Formula & Space group & Theory & Result \\
\hline
ZrHf & P$\bar{6}$m2, hexagonal & DFT-r2SCAN & unit-cell volume 45.73 Å³; number of atoms in the cell 2; volume per atom 22.86 Å³ \\
Y(OH)2F & P21/m & DFT-r2SCAN & unit cell volume (Z = 2) 114.8 Å³ \\
Sc3BPb & Pm-3m & DFT-PBE & cell volume 102.9 Å³; number of atoms in the cell 5 \\
spinel Sc$_{2}$ZnS$_{4}$ & - & DFT-r2SCAN & unit cell volume 1155 Å³; number of atoms in the cell 56 \\
InRbO$_{2}$ & R$\bar{3}$m, rhombohedral & DFT-r2SCAN & cell volume V (hexagonal axes) 186.1 Å³; number of formula units Z 3 \\
SnTeS$_{4}$ & P2/m, monoclinic & rev-vdW-DF2 & volume of the unit cell (6 atoms) 142.6 Å³ \\
Sn$_{3}$Co$_{2}$ & P$\bar{3}$m1, trigonal & DFT-r2SCAN & conventional cell volume 87.72 Å³; number of atoms in the cell 5 \\
ZnSc$_{2}$BaSe$_{5}$ & I4/mcm, tetragonal & DFT-PBEsol & cell volume (36 atoms) 809.5 Å³ \\
PbSc$_{3}$N & Pm$\bar{3}$m, cubic & DFT-r2SCAN & unit cell volume 89.40 Å³; number of formula units Z 1; volume per atom 17.88 Å³ \\
Fe$_{2}$Nb$_{2}$SbAs & P$\bar{4}$m2, tetragonal & DFT-PBEsol & conventional cell volume (6 atoms) 95.89 Å³ \\
PdGdAs & P6$_{3}$mc, hexagonal & DFT-r2SCAN & unit cell volume (6 atoms) 122.2 Å³ \\
ScMnN$_{2}$ & P2$_{1}$/c, monoclinic & DFT-r2SCAN & volume of the unit cell (Z = 4) 167.5 Å³ \\
WTa$_{6}$ & C2/m, monoclinic & DFT-r2SCAN & unit cell volume 248.7 Å³; number of formula units Z 2 \\
VSbO4 & P-421m & r2SCAN+U & cell volume V 132.4 Å³; number of formula units Z 2 \\
double perovskite WMgBa$_{2}$O$_{6}$ & - & DFT-HSE06 & unit cell volume 530.8 Å³; number of formula units Z 4; volume per atom 13.27 Å³ \\
Si$_{3}$GeO$_{8}$ & P3m1, trigonal & r2SCAN+D3(BJ) & unit-cell volume (12 atoms) 212.6 Å³; volume per atom 17.72 Å³ \\